Simulation summary

| Crystal | Space group | Method | Result |
|---|---|---|---|
| Al3RhCo4Ir4 | P2/m | PBEsol | unit cell volume (Z = 1) 150.2 Å³ |
| monoclinic ZnSiAsSb | Cc | r2SCAN | cell volume V 389.0 Å³; number of atoms in the cell 16 |